Within DFT-r2SCAN, Fe12NiGe3 (Pm-3m) is found to have a unscreened plasma energy of free electrons of 4.84 eV, a lowest plasmon of 16.71 eV, a sunlight absorbed by an opaque piece of 39 %, a daylight through a 10 nm film of 20 % and a mean interband ε2 from 800 to 2500 nm of 28.
La2Mn2Se5 (Ima2) was studied in r2SCAN+rVV10, where its largest spin moment within a sphere equals 4.20 μB and its best other order less best altermagnet equals -12 meV per magnetic atom.
Within DFT-r2SCAN, Sr2In2Sn (C2/m) is found to have a calculated band gap of 0.00 eV.
BaSr2PbF8 (I4/mmm) was studied in DFT-r2SCAN, where its mean electron mass equals 1.50 electron masses.
Within DFT-HSE06, HfTi2Pt4Sb4 (Ama2) is found to have an energy of formation of -1.00 eV per atom.
Y2AlMoO6 (P2_1/c) was studied in r2SCAN+U, where its net moment equals 0.00 μB per atom.
Within DFT (LDA), Zr3Pt4P4 (I-42m) is found to have a calculated smallest direct gap of 0.503 eV.
ScGaN2 (Pmc21) was studied in DFT-r2SCAN, where its volume equals 12.8 Å³ per atom.